{"compound": "PdNiCuIn2", "space_group": "P3m1", "method": "r2SCAN", "unit-cell volume (5 atoms) [Å³]": 84.31}
{"compound": "InYAl4", "space_group": "P-3m1", "method": "SCAN", "unit-cell volume [Å³]": 237.2, "number of formula units Z": 2}
{"compound": "AgOsCa₂O₆", "space_group": "Fm3̄m", "method": "PBE", "unit-cell volume [Å³]": 554.6, "number of formula units Z": 4, "volume per atom [Å³]": 13.87}
{"compound": "Li₃Ag₃Sn₂", "space_group": "Pmm2", "method": "PBEsol", "unit-cell volume [Å³]": 138.8, "number of atoms in the cell": 8}
{"compound": "rock-salt VC", "space_group": "Fm-3m", "method": "rev-vdW-DF2", "unit-cell volume (Z = 4) [Å³]": 71.58}
{"compound": "CsCl-type BeCu", "method": "TM", "unit-cell volume (2 atoms) [Å³]": 18.83, "volume per atom [Å³]": 9.417}
{"compound": "Si₂GeC", "space_group": "P6₃mc", "method": "GFN1-xTB (tight binding)", "unit-cell volume (8 atoms) [Å³]": 132.9}
{"compound": "Rb2SnF6", "space_group": "P-3", "method": "LDA", "unit-cell volume [Å³]": 138.9, "number of formula units Z": 1}